At the PBEsol+DMFT level, Ni₃Pt₄Cu (P4/mmm) shows a maximum PM-phase persistent d-shell moment of 0.340 μ_B, a largest instantaneous d-shell magnetic moment of 1.062 μ_B and a quasiparticle mass renormalization of 1.533.
According to PBEsol+DMFT, Sc2Co2Si (Immm) has a maximum PM-phase persistent d-shell moment of 0.142 μ_B, a largest instantaneous d-shell magnetic moment of 1.391 μ_B and a quasiparticle mass renormalization of 1.207.
At the PBEsol+DMFT level, FeNiMn₂O₆ (R3) (cell parameters taken from FeNiTi₂O₆) shows a maximum PM-phase persistent d-shell moment of 3.792 μ_B and a largest instantaneous d-shell magnetic moment of 3.822 μ_B.
According to PBEsol+DMFT, NbVAu8 (Cmmm) has a maximum PM-phase persistent d-shell moment of 1.142 μ_B, a largest instantaneous d-shell magnetic moment of 2.229 μ_B and a quasiparticle mass renormalization of 1.594.
According to PBEsol+DMFT, MoCo₄Pt (F4̄3m) has a maximum PM-phase persistent d-shell moment of 0.572 μ_B and a largest instantaneous d-shell magnetic moment of 1.822 μ_B.
At the PBEsol+DMFT level, LaMnFeGe2 (I-4m2) (on the lattice of LaMnFeSi2) (remark: doubtful: a control may not isolate what it is meant to, or may not be quite as described) shows a maximum PM-phase persistent d-shell moment of 2.737 μ_B and a largest instantaneous d-shell magnetic moment of 3.112 μ_B.
At the PBEsol+DMFT level, the (101̄0) surface of VAl₅ (P6₃22) (slab thickness = 8.4 Å) shows a maximum PM-phase persistent d-shell moment of 3.029 μ_B and a largest instantaneous d-shell magnetic moment of 3.322 μ_B.
At the PBEsol+DMFT level, MnBi₂AlO₆ (R3) shows a maximum PM-phase persistent d-shell moment of 3.860 μ_B and a largest instantaneous d-shell magnetic moment of 3.936 μ_B.